First-principles data

| Crystal | Symmetry | Functional | Result |
|---|---|---|---|
| CdSnAl₄O₈ | F4̄3m, No. 216 | SevenNet-l3i5 (machine-learned potential) | unit cell volume 633.1 Å³; number of atoms in the cell 56 |
| Lu₂O₂Se | P3̄m1, No. 164 | r2SCAN+rVV10 | unit cell volume 80.15 Å³; number of formula units Z 1 |
| Ir12CoRu2 | I4/m | DFT-r2SCAN | unit cell volume (30 atoms) 420.3 Å³ |
| HfZrTi₂O₈ | P2, No. 3 | vdW-DF-cx | unit cell volume 134.1 Å³; number of atoms in the cell 12 |
| IrPtNi₂Al₄ | C2/m, No. 12 | DFT-HSE06 | unit cell volume (Z = 2) 207.6 Å³ |
| B19 MoPt | - | DFT-HSE06 | unit cell volume 59.59 Å³; number of atoms in the cell 4 |
| Al₆P₅As | Pm, No. 6 | DFT-PBEsol | unit cell volume (Z = 1) 250.3 Å³; volume per atom 20.86 Å³ |
| W₄S₅Se₃ | P3m1, No. 156 | GFN1-xTB (tight binding) | unit cell volume (12 atoms) 211.7 Å³ |
| ScTiPt₂ | Cm, No. 8 | DFT-r2SCAN | unit cell volume 413.3 Å³; number of atoms in the cell 24; volume per atom 17.22 Å³ |
| ZrTi₂C | Cmmm, No. 65 | DFT (LDA) | unit cell volume (Z = 2) 120.2 Å³ |
| La₃YO₄F₄ | I4mm, No. 107 | SevenNet-l3i5+D3(BJ) (machine-learned potential) | unit cell volume 370.0 Å³; number of atoms in the cell 24 |
| Cs₃BrI₂ | C2/m, No. 12 | PET-OMAD-S (machine-learned potential) | unit cell volume (24 atoms) 1036 Å³ |
| wolframite InTaO₄ | - | DFT-PBE | unit cell volume (Z = 2) 149.8 Å³ |
| TlCu₂FeS₃ | Pma2, No. 28 | DFT-r2SCAN | unit cell volume 275.1 Å³; number of formula units Z 2 |
| CoSb₂O₆ | P4₂/mnm, No. 136 | r2SCAN+U | unit cell volume 203.6 Å³; number of atoms in the cell 18; volume per atom 11.31 Å³ |
| ZnScZr₂N₂ | P6₃/mmc, No. 194 | DFT-r2SCAN | unit cell volume 175.4 Å³; number of atoms in the cell 12; volume per atom 14.62 Å³ |